Crystal & Space group & Theory & Result \\
\hline
Ti2CaBaO6 & Pmm2, orthorhombic & HSE & conventional cell volume 121.9 Å³; number of formula units Z 1; volume per atom 12.19 Å³ \\
Al3PtNi2Hf3 & P-62m, hexagonal & r²SCAN & conventional cell volume (18 atoms) 290.2 Å³ \\
Al2FeTa6 & P-62m, hexagonal & GGA-PBEsol & conventional cell volume 148.1 Å³; number of formula units Z 1 \\
MgB2O4 & I4/m & r²SCAN+D3(BJ) & conventional cell volume (14 atoms) 127.9 Å³; volume per atom 9.139 Å³ \\
NbSr3N3 & Cmcm, orthorhombic & vdW-DF-cx & conventional cell volume 553.7 Å³; number of formula units Z 4 \\
Pb3Sc6Cd2Mg & C2/m, monoclinic & HSE & conventional cell volume (Z = 2) 548.9 Å³; volume per atom 22.87 Å³ \\
Bi2NiCa & P4/nmm, tetragonal & r²SCAN+rVV10 & conventional cell volume (8 atoms) 197.8 Å³ \\
4H-SiC & P63mc, hexagonal & CHGNet 0.3.0 (machine-learned potential) & conventional cell volume (8 atoms) 83.99 Å³; volume per atom 10.50 Å³ \\
Sc2Y2Si2C & I4/mmm, tetragonal & r²SCAN & conventional cell volume (14 atoms) 287.8 Å³; volume per atom 20.56 Å³ \\
TlNaTe & P4/nmm, tetragonal & r²SCAN+rVV10 & conventional cell volume 190.1 Å³; number of formula units Z 2; volume per atom 31.68 Å³ \\
TaNb2C3 & P-3m1 & GGA-PBEsol & conventional cell volume 65.95 Å³; number of atoms in the cell 6 \\
Au2IrWSe6 & P21/m & r²SCAN+rVV10 & conventional cell volume 1750 Å³; number of formula units Z 8 \\